Computed values

rev-vdW-DF2 run on rock salt zirconium(III) nitride (Fm-3m, No. 225) finished: cell volume V = 96.04 Å³, number of formula units Z = 4
DFT (PBE) run on Ga2AlAs3 (R3) finished: cell volume V (hexagonal axes) = 852.9 Å³, number of formula units Z = 6
r2SCAN meta-GGA run on CaSb2O4 (P42/mbc) finished: cell volume V (Z = 4) = 524.2 Å³, volume per atom = 18.72 Å³
SCAN run on cubic ScTaAl4 (F-43m, No. 216) finished: cell volume V (24 atoms) = 394.8 Å³
DFT (PBEsol) run on orthorhombic NdFeSi3 (Fmm2, No. 42) finished: cell volume V (20 atoms) = 314.9 Å³
GFN1-xTB (tight binding) run on monoclinic ordered Ga0.75Al0.25P (Cm, No. 8) finished: cell volume V (16 atoms) = 355.5 Å³
HSE06+D3(BJ) run on trigonal TiTaSTe3 (P3m1, No. 156) finished: cell volume V (Z = 1) = 136.5 Å³
PET-MAD-S 1.6 (machine-learned potential) run on tetragonal CuAlSnSe4 (I-4, No. 82) finished: cell volume V = 353.2 Å³, number of formula units Z = 2
HSE06+D3 run on monoclinic C18H10I2N2 (P21/c, No. 14) finished: cell volume V = 756.0 Å³, number of formula units Z = 2
HSE06 hybrid DFT run on CaMg2N2 (P-3m1) finished: cell volume V = 65.20 Å³, number of formula units Z = 1
SevenNet-l3i5 (machine-learned potential) run on AgAuSn2 (Pnnm) finished: cell volume V (8 atoms) = 190.2 Å³, volume per atom = 23.77 Å³
vdW-DF3-opt1 run on trigonal RhAg (P-3m1, No. 164) finished: cell volume V (Z = 2) = 60.73 Å³
RPBE+D3 run on cubic Li2LaIn (Fm-3m, No. 225) finished: cell volume V = 368.5 Å³, number of formula units Z = 4, volume per atom = 23.03 Å³
DFT (PBE) run on NiAs-type MoN (P63/mmc) finished: cell volume V (Z = 2) = 40.52 Å³
r2SCAN meta-GGA run on tetragonal BaCaIn2Al2Te8 (P422, No. 89) finished: cell volume V = 503.2 Å³, number of formula units Z = 1
rSCAN run on rhombohedral Rb4BeAsP (R3m, No. 160) finished: cell volume V (hexagonal axes, 21 atoms) = 787.5 Å³
rev-vdW-DF2 run on orthorhombic antimony(V) chloride (SbCl5) (Pmmn, No. 59) finished: cell volume V = 374.4 Å³, number of formula units Z = 2
MACE-MPA-0 (machine-learned potential) run on orthorhombic LaPdIn2 (Cmmm, No. 65) (remark: doubtful: it relaxed to a cell whose proportions differ from the given one's by over 8%) finished: cell volume V (Z = 4) = 410.8 Å³
r2SCAN meta-GGA run on brannerite-type zinc metavanadate finished: cell volume V = 200.3 Å³, number of atoms in the cell = 18
PET-MAD-S 1.6 (machine-learned potential) run on tetragonal GePbS4 (I-4, No. 82) finished: cell volume V (Z = 2) = 332.7 Å³
PET-OMAD-S (machine-learned potential) run on tetragonal Pt2Ag2AlAs (P4mm, No. 99) finished: cell volume V (Z = 1) = 100.9 Å³, volume per atom = 16.81 Å³
r2SCAN+rVV10 run on triclinic Cs2Sb2As4Te (P-1, No. 2) finished: cell volume V (Z = 2) = 702.7 Å³
MACE-MPA-0 (machine-learned potential) run on trigonal Mg6S5Te (P3m1, No. 156) finished: cell volume V (Z = 1) = 299.3 Å³
r2SCAN meta-GGA run on Pd7SbAs2 (I4/mmm) finished: cell volume V = 331.2 Å³, number of formula units Z = 2
PET-OMAD-S (machine-learned potential) run on monoclinic V2W2B3C (Cm, No. 8) finished: cell volume V (16 atoms) = 150.4 Å³
WC run on bcc elemental tantalum finished: cell volume V (2 atoms) = 35.44 Å³, volume per atom = 17.72 Å³
PET-OMat-S (machine-learned potential) run on monoclinic Ta5NbC2N4 (Cm, No. 8) finished: cell volume V = 282.2 Å³, number of formula units Z = 2
HSE06 hybrid DFT run on tetragonal Nb3In (P4/mmm, No. 123) finished: cell volume V (Z = 1) = 74.90 Å³, volume per atom = 18.72 Å³
PET-OMat-S (machine-learned potential) run on CoNi2Si6 (P-3m1) finished: cell volume V = 117.5 Å³, number of atoms in the cell = 9, volume per atom = 13.05 Å³
WC run on A15 V3Pt (Pm-3n) finished: cell volume V = 108.7 Å³, number of atoms in the cell = 8
SevenNet-l3i5 (machine-learned potential) run on tetragonal YPt2Ge2 (P4/nmm, No. 129) (remark: doubtful: it relaxed to a cell whose proportions differ from the given one's by over 8%) finished: cell volume V = 188.4 Å³, number of atoms in the cell = 10
PBE0 run on BaC4O4 (I4/mcm) finished: cell volume V = 508.3 Å³, number of atoms in the cell = 36